Simulation summary

When beta-InSe (P63/mmc) is calculated with HSE06+D3, the net magnetic moment is 0.00 μB/formula unit. When Li2MgCoN2 (lithium magnesium cobalt nitride) (R3m) is calculated with PBEsol (remark: not the ground state), the net magnetic moment is 2.09 μB/formula unit. We ran r2SCAN on LaRuGe (lanthanum ruthenium germanide) (I4/mmm) and found that its net magnetic moment is 0.00 μB/formula unit. We ran HSE06 on ilmenite zinc metastannate and found that its net magnetic moment is 0.00 μB/formula unit. We ran r2SCAN on CuAs2O6 (C2/c) and found that its net magnetic moment is 0.00 μB/formula unit. When PbMn2SeTe2 (P3m1) is calculated with MS2 (remark: not the ground state), the net magnetic moment is 10.00 μB/formula unit. When BaMnPF (P4/nmm) is calculated with HSE06 (remark: other calculations of this phase find no net moment), the net magnetic moment is 5.0 μB/formula unit. We ran PBEsol+SOC on CeLuGa2O6 (cerium lutetium gallium oxide) (R32) (remark: another spin order may be lower) and found that its net magnetic moment is 0.94 μB/formula unit. When GdGeSbO6 (P312) is calculated with r2SCAN (remark: the magnetic order is undecided), the net magnetic moment is 7.00 μB/formula unit. We ran r2SCAN on CaCu5-type SrCu5 (P6/mmm) and found that its net magnetic moment is 0.00 μB/formula unit. When Cd3Ga2Te6 (cadmium gallium telluride) (C2) is calculated with HSE06, the net magnetic moment is 0.00 μB/formula unit. When neptunium monosulfide (Fm-3m) is calculated with HISS (remark: another spin order may be lower), the net magnetic moment is 3.25 μB/formula unit. When Li3Mg4Ga intermetallic (R-3m) is calculated with r2SCAN, the net magnetic moment is 0.00 μB/formula unit. We ran r2SCAN on Y2ScSi2 (Immm) and found that its net magnetic moment is 0.00 μB/formula unit. When GaZr4Se4S4 (F-43m) is calculated with r2SCAN, the net magnetic moment is 0.00 μB/formula unit. When TaRhTe4 (tantalum rhodium telluride) (Pmn2_1) is calculated with r²SCAN+D4, the net magnetic moment is 0.00 μB/formula unit. We ran HISS on EuAu2Ge2 (europium gold germanide) (I4/mmm) (remark: other calculations of this phase find no net moment) and found that its net magnetic moment is 7.01 μB/formula unit. When Rb4CaF6 (rubidium calcium fluoride) (R-3c) is calculated with r2SCAN, the net magnetic moment is 0.00 μB/formula unit. We ran r2SCAN on BaCu2S2 (barium copper sulfide) (Pnma) and found that its net magnetic moment is 0.00 μB/formula unit. When Tm2CuO4 (I4/mmm) is calculated with r2SCAN (remark: 4f moments left out), the net magnetic moment is 0.00 μB/formula unit. We ran r²SCAN+rVV10 on palladium hydride (P6_3/mmc) and found that its net magnetic moment is 0.00 μB/formula unit. We ran r²SCAN+rVV10 on ThOs2SiC (Cmcm) and found that its net magnetic moment is 0.00 μB/formula unit. When MoMnIrGe (F-43m) is calculated with r2SCAN (remark: doubtful), the net magnetic moment is 2.07 μB/formula unit. When LiPtAl2 intermetallic (Fm-3m) is calculated with PBE, the net magnetic moment is 0.00 μB/formula unit. When dicesium lithium hexacyanochromate(III) (Fm-3m) is calculated with r2SCAN, the net magnetic moment is 0.00 μB/formula unit. We ran r2SCAN on RbNaZn2Sb2 (rubidium sodium zinc antimonide) (P-3m1) and found that its net magnetic moment is 0.00 μB/formula unit. We ran optB86b-vdW on SnH6C2P2O6 (P6_3) and found that its net magnetic moment is 0.00 μB/formula unit. When TiSn3O5 (titanium tin oxide) (P2/c) is calculated with r²SCAN+rVV10, the net magnetic moment is 0.00 μB/formula unit. We ran HSE06 on Na2TiO3 (sodium titanium oxide) (C2/m) and found that its net magnetic moment is 0.00 μB/formula unit. We ran r2SCAN on IrPd2Ag intermetallic (P4/mmm) (remark: the magnetic order is undecided) and found that its net magnetic moment is 1.59 μB/formula unit. We ran PW91 on CoPdNi (P3m1) (remark: another spin order may be lower) and found that its net magnetic moment is 2.78 μB/formula unit. We ran r2SCAN on ScCr6Ge6 (scandium chromium germanide) (Amm2) and found that its net magnetic moment is 0.00 μB/formula unit.